Computed values

Task: estimate the PBE result for tetragonal VLaO4.
Answer: volume of the unit cell (24 atoms) 372.1 Å³ and volume per atom 15.50 Å³

Q: What does r2SCAN give for Pt3RuTh2Si4 (P-4m2)?
A: The cell volume V is 176.2 Å³ and the number of formula units Z is 1.